| crystal | space group | theory | remark | result |
|---|---|---|---|---|
| CsAuBrCl2 | No. 140 | r2SCAN+rVV10 | - | net magnetisation 0.00 μB per formula unit |
| RaBaTe2 | R-3m | r2SCAN+rVV10 | - | magnetic moment per formula unit 0.00 μB |
| Al4TiO8 | No. 12 | r2SCAN | - | net moment m per formula unit 0.00 μB |
| La4Sb3 | No. 220 | r2SCAN+rVV10 | - | total spin moment 0.00 μB per formula unit |
| Lu2Ru | I4/mmm | r2SCAN | - | total spin moment per formula unit 0.00 μB |
| RbUAuSe3 | No. 63 | HSE06 | - | magnetic moment per formula unit 2.00 μB |
| ZrCo2Al | No. 221 | MS0 | another spin order may be lower | magnetic moment per formula unit 1.45 μB |
| BaSnP2S6 | No. 4 | r2SCAN+rVV10 | - | net moment per formula unit 0.00 μB |
| TlHg2SbTe4 | No. 164 | r2SCAN+rVV10 | - | magnetic moment per formula unit 0.00 μB |
| Cs3NaHf2O6 | No. 46 | r2SCAN | - | total magnetic moment per formula unit 0.00 μB |
| L12 ZrPt3 | No. 221 | r2SCAN | - | total spin moment 0.00 μB per formula unit |
| La6(NH2)2As5 | No. 12 | r2SCAN+D4 | - | magnetic moment per formula unit 0.00 μB |
| Sc3RhS6 | C2/c | r2SCAN+rVV10 | - | net magnetic moment 0.00 μB/formula unit |
| Zr2AlN MAX phase | - | r2SCAN | - | total magnetic moment per formula unit 0.00 μB |
| beta-strontium disilicide | - | r2SCAN | - | total magnetic moment 0.00 μB/formula unit |
| Pd5Ni | No. 12 | r2SCAN | - | total magnetic moment 2.85 μB/formula unit |